Simulation summary

r2SCAN predicts that the Ba-Rh-Zn compound Ba₃Rh₂Zn₄ (C2/m) has an E_f of -0.28 eV per atom.
TASK gives the sodium lithium rhodium sulfide NaLi₂Rh₃S₆ (R3̄) an electron effective mass of 0.64 mₑ.
r2SCAN predicts that VTi3Si2Ge2 (Pmmm) has a ρ of 5.552 g/cm3, a mean distance to the closest neighbouring atom of 2.575 Å, a cell parameter a of 3.580 Å, a b lattice parameter of 4.432 Å, a unit-cell edge length c of 7.465 Å and an average of the 12 shortest interatomic distances from the V site of 2.764 Å.
r2SCAN gives Sc3Pd3Ge2Si (P-62m) (remark: metallic, and in good metals electrons carry most of the heat) a B/G of 2.03, a longitudinal sound velocity vL of 5.70 km s⁻¹, a transverse sound velocity of 3.11 km s⁻¹, an average sound speed v_avg of 3.47 km s⁻¹, a Debye temperature θD of 403 K and an amorphous limit of the lattice thermal conductivity of 1.0 W/mK.